DFT results

Q: What does DFT-r2SCAN give for Gd3TaO7 [Pnma]?
A: The modulus of elasticity in shear is 77.9 GPa, the modulus of elasticity is 196 GPa, the Poisson coefficient is 0.26, the ρ is 8.42 g/cm3, the bulk modulus is 129 GPa and the universal elastic anisotropy index is 0.39.

Task: estimate the r2SCAN0 result for Laves phase RbBi$_{2}$.
Answer: formation energy from the elements -0.32 eV/atom

Q: What does DFT-r2SCAN give for Ba4Ag2Ga [R-3m]?
A: The plasma frequency is 2.43 eV, the RMS Fermi velocity is 3.72 ×10⁵ m/s, the product of electrical resistivity ρ and carrier mean free path λ is 32.4 ×10⁻¹⁶ Ω m², the smallest principal plasma frequency is 2.40 eV, the max. plasma freq. is 2.44 eV and the resistivity × MFP along the best axis is 31.6 ×10⁻¹⁶ Ω m².

Task: estimate the SevenNet-0 (machine-learned potential) result for ordered Ga$_{0.75}$Al$_{0.25}$As$_{0.25}$Sb$_{0.75}$ [Pmm2] (+1.2% biaxial strain in the (100) plane).
Answer: strain energy E$_{s}$ 1.960 meV per atom and direction-averaged in-plane stress σ$_{ip}$ (positive for tension) 0.918 GPa

Q: What does DFT-HSE06 give for the 2p3/2 core orbital of sulfur in Sc$_{3}$Se$_{3}$S [I4$_{1}$32]?
A: The BE relative to E$_{F}$ is 162.91 eV.

Task: estimate the DFT-HSE06 result for Sr3In2O5Se [P4/mmm].
Answer: lowest optical phonon frequency at Γ (imaginary shown as negative) -84.39 cm^-1

Q: What does DFT-r2SCAN give for Co hopping between interstitial positions in tetragonal SnO (singly positive, unpaired electrons: 2)?
A: The migration energy for two-dimensional diffusion in the (0 0 1) plane is 0.58 eV.

Q: What does DFT-r2SCAN give for ordered AmSe$_{1.75}$S$_{0.25}$ [P1]?
A: The magnetization is 1.00 T and the degree of spin polarisation at the Fermi energy is 90 %.

Q: What does DFT-r2SCAN give for Mg$_{C}$-C$_{i}$ in C [Fd-3m] (remark: Mg_C–C_i(+1) has rearranged away from the named sites; Mg_C–C_i(0) has rearranged away from the named sites)?
A: The metastable (+1/0) donor level above the valence band is 2.54 eV.

Task: estimate the r2SCAN+rVV10 result for Cs$_{2}$LaTbS$_{4}$ [P2/m] (remark: 4f levels left out).
Answer: energy above hull (E$_{hull}$) 12 meV per atom and ρ 4.70 g/cm3

Q: What does r2SCAN+rVV10 with HSE06 band edges give for a film of Fm-3m CaF$_{2}$ (111) on Fm-3m KBr (100)?
A: The VBM of the film relative to the substrate is -2.75 eV and the CBM of the film relative to the substrate is 1.22 eV.

Task: estimate the r2SCAN+rVV10 result for Rb$_{2}$Sc$_{2}$HfTe$_{6}$ [C2/m].
Answer: avg. Bader charge (Rb) 0.79 e, avg. Bader charge (Sc) 1.70 e, avg. Bader charge (Hf) 1.90 e and avg. Bader charge (Te) -1.15 e

Q: What does DFT-r2SCAN give for Sr$_{3}$Mg$_{4}$Ga$_{4}$ [Immm]?
A: The plasma frequency is 3.20 eV, the RMS Fermi velocity is 4.00 ×10⁵ m/s, the product of electrical resistivity ρ and carrier mean free path λ is 20.7 ×10⁻¹⁶ Ω m², the smallest principal plasma frequency is 2.96 eV, the max. plasma freq. is 3.56 eV and the resistivity × MFP along the best axis is 16.8 ×10⁻¹⁶ Ω m².

Q: What does HSE06 + SOC give for AgCuIn$_{2}$Te$_{4}$ [I-4]?
A: The undoped conductivity σ along lattice vector a divided by scattering time τ at 600 K is 0.0021 ×10¹⁸ per Ω m s, the undoped conductivity σ along lattice vector a divided by scattering time τ at 900 K is 0.041 ×10¹⁸ per Ω m s, the relaxation-time-normalized electrical conductivity of the undoped crystal parallel to the c axis at 600 K is 0.0019 ×10¹⁸ per Ω m s and the relaxation-time-normalized electrical conductivity of the undoped crystal parallel to the c axis at 900 K is 0.037 ×10¹⁸ per Ω m s.

Q: What does DFT-HSE06 give for GeSb$_{2}$Se$_{4}$ [R-3m] (at 0.5 GPa)?
A: The theoretical min. direct gap is 0.342 eV.

Task: estimate the r2SCAN+U result for CaFeV(P$_{2}$O$_{7}$)$_{2}$ [P1].
Answer: EFG V$_{zz}$ (V) -7.79 ×10²¹ V/m², vanadium electric field gradient (EFG) asymmetry parameter 0.46, magnitude of C$_{Q}$(V) 9.79 MHz and highest-frequency V NQR line 2.05 MHz